DFT results

Crystal & Symmetry & Theory & Result \\
\hline
ordered Hf0.4Zr0.6N & R-3m, #166 & PET-OMAD-S (machine-learned potential) & conventional cell volume (hexagonal axes, 30 atoms) 348.4 Å³ \\
ordered GaP0.25As0.25Sb0.5 & P3m1, #156 & r2SCAN+D3(BJ)-ATM & volume of the conventional unit cell 198.2 Å³; number of atoms in the cell 8 \\
Pt2AuCrO6 (platinum gold chromium oxide) & C2/m, #12 & r2SCAN+U & volume of the unit cell 294.8 Å³; number of formula units Z 2 \\
Sr3YTe4 (strontium yttrium telluride) & Cmmm, #65 & r2SCAN+rVV10 & unit-cell volume 550.1 Å³; number of atoms in the cell 16; volume per atom 34.38 Å³ \\
Na2HfO3 (sodium hafnium oxide) & C2/c, #15 & r2SCAN & volume of the conventional unit cell 353.2 Å³; number of atoms in the cell 24 \\
Ba2PdCu intermetallic & Pmmn, #59 & r2SCAN & cell volume 253.4 Å³; number of atoms in the cell 8; volume per atom 31.68 Å³ \\
MnFeSe2I & P2 & r2SCAN+rVV10 & unit-cell volume 520.2 Å³; number of atoms in the cell 20 \\
Hf3Co2Pd2Si5 & Pmm2 & r2SCAN & unit cell volume (12 atoms) 195.9 Å³; volume per atom 16.33 Å³ \\
GaIn6P7 (gallium indium phosphide) & R3m, #160 & MACE-MPA-0 (machine-learned potential) & unit cell volume (hexagonal axes, Z = 3) 1089 Å³ \\
V3Ru intermetallic & Fm-3m, #225 & r2SCAN & volume of the conventional unit cell (16 atoms) 210.1 Å³; volume per atom 13.13 Å³ \\
MgZn2O3 & P-3m1 & PBEsol & unit cell volume 57.50 Å³; number of atoms in the cell 6 \\
V5Cu & Cmmm & vdW-DF & unit cell volume 165.0 Å³; number of atoms in the cell 12; volume per atom 13.75 Å³ \\
Ni3N2 (nickel nitride) & R-3c, #167 & PET-OMat-S (machine-learned potential) & unit cell volume (hexagonal axes) 282.4 Å³; number of formula units Z 6; volume per atom 9.413 Å³ \\
BaCaCu2 intermetallic & Amm2, #38 & r2SCAN & unit-cell volume 228.3 Å³; number of formula units Z 2 \\
Ruddlesden-Popper BaLa2Fe2O7 & - & PBE+U & unit-cell volume 328.8 Å³; number of atoms in the cell 24 \\
FeHfZrS5 & Pc & r2SCAN+rVV10 & volume of the unit cell (32 atoms) 689.9 Å³ \\
ordered PbS0.5Se0.5 & C2/m, #12 & PBEsol & volume of the unit cell (16 atoms) 430.7 Å³ \\
Cs2K2Au intermetallic & P4/mmm, #123 & r2SCAN & volume of the conventional unit cell 354.7 Å³; number of formula units Z 1 \\
PbTi2ZrO6 & R32 & PBE & cell volume V (hexagonal axes) 363.9 Å³; number of formula units Z 3 \\
Li2MgGeO4 & Pc & r2SCAN & unit cell volume (16 atoms) 173.6 Å³ \\
NbC & R-3m & r2SCAN & volume of the conventional unit cell (hexagonal axes, Z = 9) 202.0 Å³ \\
Ga4N2PAs & Cm, #8 & PBEsol & unit cell volume 257.0 Å³; number of atoms in the cell 16 \\
beta-NaFeO2 & - & revTPSS & volume of the unit cell 218.2 Å³; number of atoms in the cell 16 \\
AlCrRh4Ga2 intermetallic & P4/mmm, #123 & PBEsol & unit cell volume 106.4 Å³; number of atoms in the cell 8 \\